First-principles data

scheelite-type YVO4 [I41/a]
functional: HSE06+BSE
binding energy of the lowest direct exciton: 1.271 eV
energy of the lowest bright exciton: 3.525 eV
refractive index at 589 nm with excitons: 2.213
experiment: YVO4 (tetragonal, I41/amd): refractive index 2.1 (single crystal, average index)